Calculated properties

GFN1-xTB (tight binding) predicts that SnBi4Te7 (P-3m1) has a cell volume V (12 atoms) of 353.4 Å³.
r²SCAN+U gives AgMn6(P3O10)(P2O7)2 (P21/m) a volume of the conventional unit cell (Z = 2) of 899.8 Å³ and a volume per atom of 11.84 Å³.